Within r²SCAN, Pa2Os3Si (R-3m, no. 166) is found to have a 450 nm reflectance of 61 %, a 550 nm reflectance of 60 %, a 633 nm reflectance of 62 % and a 650 nm reflectance of 62 %.

LiSr2Si3 (Fddd, no. 70) was studied in r²SCAN, where its 450 nm reflectance equals 40 %, its 550 nm reflectance equals 37 %, its 633 nm reflectance equals 36 % and its 650 nm reflectance equals 36 %.

Within r²SCAN, Ag6AuZn5 (Immm) is found to have a 450 nm reflectance of 67 %, a 550 nm reflectance of 70 %, a 633 nm reflectance of 82 % and a 650 nm reflectance of 85 %.

Ca2Pd4AlSi3 (P-4m2) was studied in r²SCAN, where its 450 nm reflectance equals 57 %, its 550 nm reflectance equals 61 %, its 633 nm reflectance equals 67 % and its 650 nm reflectance equals 67 %.

SrRuAsF (P4/nmm, no. 129) was studied in r²SCAN, where its 450 nm reflectance equals 32 %, its 550 nm reflectance equals 47 %, its 633 nm reflectance equals 42 % and its 650 nm reflectance equals 40 %.

Y3Zr2NbN6 (C2/m) was studied in r²SCAN, where its 450 nm reflectance equals 17 %, its 550 nm reflectance equals 59 %, its 633 nm reflectance equals 74 % and its 650 nm reflectance equals 75 %.

Ca2ScPt7As3 (I-4m2, no. 119) was studied in r²SCAN, where its 450 nm reflectance equals 47 %, its 550 nm reflectance equals 55 %, its 633 nm reflectance equals 58 % and its 650 nm reflectance equals 59 %.

Within r²SCAN, La3Zn3Al8 (Immm) is found to have a 450 nm reflectance of 64 %, a 550 nm reflectance of 61 %, a 633 nm reflectance of 62 % and a 650 nm reflectance of 62 %.

Fe6AlGe (P4/mmm, no. 123) was studied in r²SCAN, where its 450 nm reflectance equals 50 %, its 550 nm reflectance equals 51 %, its 633 nm reflectance equals 56 % and its 650 nm reflectance equals 56 %.

PdAu4In (C2/m, no. 12) was studied in r²SCAN, where its 450 nm reflectance equals 54 %, its 550 nm reflectance equals 57 %, its 633 nm reflectance equals 67 % and its 650 nm reflectance equals 68 %.

Within r²SCAN, TiZnSn (Amm2) is found to have a 450 nm reflectance of 48 %, a 550 nm reflectance of 52 %, a 633 nm reflectance of 50 % and a 650 nm reflectance of 51 %.

Within r²SCAN, Au3Ga2Bi (Pmmn, no. 59) is found to have a 450 nm reflectance of 69 %, a 550 nm reflectance of 70 %, a 633 nm reflectance of 69 % and a 650 nm reflectance of 70 %.

Within r²SCAN, BaZnGa (C2/m) is found to have a 450 nm reflectance of 46 %, a 550 nm reflectance of 47 %, a 633 nm reflectance of 44 % and a 650 nm reflectance of 44 %.

YZr (Cmcm) was studied in r²SCAN, where its 450 nm reflectance equals 58 %, its 550 nm reflectance equals 61 %, its 633 nm reflectance equals 60 % and its 650 nm reflectance equals 60 %.

Within r²SCAN, YCuSb2 (P4/nmm, no. 129) is found to have a 450 nm reflectance of 48 %, a 550 nm reflectance of 48 %, a 633 nm reflectance of 50 % and a 650 nm reflectance of 50 %.

Within r2SCAN+rVV10, Nd3Te4 (I-43d) is found to have a 450 nm reflectance of 39 %, a 550 nm reflectance of 37 %, a 633 nm reflectance of 30 % and a 650 nm reflectance of 29 %.

Within r²SCAN, BaNi2P2 (I4/mmm, no. 139) is found to have a 450 nm reflectance of 31 %, a 550 nm reflectance of 28 %, a 633 nm reflectance of 38 % and a 650 nm reflectance of 41 %.

V2CAs MAX phase was studied in r²SCAN, where its 450 nm reflectance equals 39 %, its 550 nm reflectance equals 55 %, its 633 nm reflectance equals 56 % and its 650 nm reflectance equals 56 %.

LaYSb2 (R-3m, no. 166) was studied in r2SCAN+rVV10, where its 450 nm reflectance equals 38 %, its 550 nm reflectance equals 38 %, its 633 nm reflectance equals 37 % and its 650 nm reflectance equals 37 %.

Within r²SCAN, LaAgAuGe2 (I-4m2) is found to have a 450 nm reflectance of 49 %, a 550 nm reflectance of 51 %, a 633 nm reflectance of 47 % and a 650 nm reflectance of 46 %.

Within r²SCAN, Ca2CuAu7 (P-4m2, no. 115) is found to have a 450 nm reflectance of 44 %, a 550 nm reflectance of 51 %, a 633 nm reflectance of 56 % and a 650 nm reflectance of 57 %.

Within r²SCAN, SrRu4P3 (P4/mmm, no. 123) is found to have a 450 nm reflectance of 46 %, a 550 nm reflectance of 43 %, a 633 nm reflectance of 49 % and a 650 nm reflectance of 50 %.

Within r²SCAN, LiBa2Pb6 (Fm-3m, no. 225) is found to have a 450 nm reflectance of 67 %, a 550 nm reflectance of 67 %, a 633 nm reflectance of 65 % and a 650 nm reflectance of 65 %.

Y10Sn3Sb3 (P-62m, no. 189) was studied in r²SCAN, where its 450 nm reflectance equals 43 %, its 550 nm reflectance equals 40 %, its 633 nm reflectance equals 47 % and its 650 nm reflectance equals 47 %.